{"compound": "CuS (copper(II) sulfide)", "space_group": "F-43m", "method": "TM", "conventional cell volume [Å³]": 136.4, "number of atoms in the cell": 8, "volume per atom [Å³]": 17.05}
{"compound": "Bi4InSe7", "space_group": "P-3m1", "method": "r2SCAN+rVV10", "conventional cell volume (Z = 1) [Å³]": 340.3}
{"compound": "SnHg2ZnTe4", "space_group": "R3m", "method": "PBEsol", "conventional cell volume (hexagonal axes) [Å³]": 644.5, "number of atoms in the cell": 24, "volume per atom [Å³]": 26.86}
{"compound": "Rb5CuSbAs", "space_group": "R3m", "method": "rev-vdW-DF2", "conventional cell volume (hexagonal axes) [Å³]": 904.3, "number of formula units Z": 3, "volume per atom [Å³]": 37.68}
{"compound": "LaBiO4", "space_group": "C2/c", "method": "SevenNet-0+D3(BJ) (machine-learned potential)", "conventional cell volume [Å³]": 358.6, "number of formula units Z": 4}
{"compound": "Ca2AlGeAs", "space_group": "P21/m", "method": "r2SCAN", "conventional cell volume [Å³]": 245.8, "number of atoms in the cell": 10, "volume per atom [Å³]": 24.58}
{"compound": "SrIr2In2", "space_group": "I4/mmm", "method": "LDA", "conventional cell volume (Z = 2) [Å³]": 215.8, "volume per atom [Å³]": 21.58}
{"compound": "BiIn2TiTe6", "space_group": "Cm", "method": "r2SCAN+D3(BJ)", "conventional cell volume [Å³]": 625.3, "number of formula units Z": 2}